DFT results

antiperovskite Sc3TlC by DFT-r2SCAN → bare plasma frequency ωpl 0.53 eV, √⟨v_F²⟩ 2.07 ×10⁵ m/s, ρλ 384 ×10⁻¹⁶ Ω m²
Ba4PbO5 in I4 by DFT-HSE06 → theoretical energy gap 3.39 eV
monoclinic Sr3CoRuO6 in C2/c by r2SCAN+U and HSE06 → low-frequency dielectric constant 12.8
tetragonal tribarium silicate(1 0 1) surface in I4/mcm by DFT-r2SCAN → surface energy σ 0.80 J m-2
rhombohedral Ba4PtO6 in R-3c by r2SCAN shifted to the HSE06 gap → direct absorption onset at α = 1 μm⁻¹ 3.69 eV, theoretical excess of the optical onset over the energy gap 0.30 eV, direct absorption onset at α = 10 μm⁻¹ 4.76 eV, linear absorption coefficient (direct transitions, 589 nm) 0.00 per μm, theoretical maximum power conversion efficiency of a 0.5 μm thick solar cell from direct absorption 0.6 %
La4Ag3Au2 in P-3m1 by DFT-r2SCAN (remark: metallic, and in good metals electrons carry most of the heat) → K/μ 3.44, vl 3.03 km/s, transverse wave speed cT 1.39 km/s, vm 1.57 km/s, Debye temperature 158 K, minimum lattice contribution to the thermal conductivity 0.37 W/(m·K)
cubic ruthenium dioxide in Pa-3 by DFT-r2SCAN → heat of formation -1.12 eV atom⁻¹; vs measured: RuO2 (tetragonal, P42/mnm): formation enthalpy -305 kJ/mol (298 K)
monoclinic wolframite-type copper tungstate, (010) plane strained biaxially by +2% by DFT-r2SCAN (remark: not the ground state; doubtful: two programs disagree under PBEsol) → average in-plane normal stress (+ tensile, − compressive) 3.966 GPa